First-principles data

Br₂IPbRb (P4/mbm); r2SCAN+rVV10; CBM effective mass: 0.20 m_e
ILaP (C2/m); r2SCAN+rVV10; CBM effective mass: 1.40 m_e